Calculated properties

CrNaCl3 (Cc), transition: Curie
functional: PBE+U fit to orders
Curie-Weiss temperature from energy mapping: 100 K
spin-wave bandwidth from exchange constants fitted to magnetic orderings: 25 meV
Dsw (energy-mapping method): 51 meV Å²

Mn3K2S4 (P2/c), transition: Néel
functional: r2SCAN fit to orders
Curie-Weiss temperature from energy mapping: -1980 K

NiK2F5 (P4/mmm), transition: Néel
functional: r2SCAN+U fit to orders
Curie-Weiss temperature from energy mapping: -324 K